Simulation summary

Au4Zn (Imma) / DFT-r2SCAN / volume 22 Å^3/atom